Calculated properties

We ran r2SCAN on PdPt₄Cu₄ [I4/mmm] and found that its elastic modulus c11 is 324 GPa, its elastic modulus c12 is 127 GPa, its elastic modulus c13 is 181 GPa, its elastic modulus c33 is 272 GPa, its elastic modulus c44 is 87.9 GPa and its elastic modulus c66 is 35.3 GPa.

We ran r2SCAN on YMgAg₄ [C2/m] and found that its elastic modulus c46 is -11.4 GPa.